Computed values

## Zr<sub>4</sub>C<sub>3</sub>N (R-3m, No. 166)
r2SCAN meta-GGA results
hyperbolic spectral bandwidth Δ(ħω): 0.00 eV
mean ε2 over 800–2500 nm (interband only, no Drude term): 14

## h-BN
rev-vdW-DF2 results
lowest zone-centre optic mode frequency (negative when imaginary): 49.76 cm⁻¹

## Sc<sub>5</sub>SeS<sub>5</sub> (C2/m, No. 12)
r2SCAN meta-GGA results
C<sub>abs</sub>/V of a small sphere in water (400–700 nm): 10 μm²/μm³
C<sub>abs</sub>/V of a small sphere in water (700–1350 nm): 29 μm²/μm³

## FeTaSe<sub>3</sub> (P2<sub>1</sub>/m, No. 11)
r2SCAN+D3(BJ) results
remark: not the ground state
crystal density: 7.191 g/cm3
average distance from each atom to its closest neighbor: 2.465 Å
cell parameter a: 6.928 Å
b: 3.528 Å
c: 9.304 Å
β (conventional cell): 105.8 °